Computed values

Task: estimate the r2SCAN+rVV10 result for monoclinic CH₃CoNa₃O₇P₂ (P2₁/m).
Answer: mean-field critical temperature 110 K, Curie–Weiss temperature -108 K, spin wave (SW) bandwidth WSW 19 meV and max. magnon speed 11 km s⁻¹